DFT results

LuRh7 (Fm-3m) was studied in r2SCAN meta-GGA, where its cell volume V equals 466.6 Å³ and its number of formula units Z equals 4. Within r2SCAN+U, Ti2GeO6 (C2/m, monoclinic) is found to have a unit cell volume (36 atoms) of 401.0 Å³. TiRh5 (Cmmm, orthorhombic) was studied in HISS, where its unit-cell volume equals 163.0 Å³, its number of atoms in the cell equals 12 and its volume per atom equals 13.58 Å³. Within rev-vdW-DF2, CdSnO2 (P21/m) is found to have a conventional cell volume of 138.8 Å³ and a number of formula units Z of 2.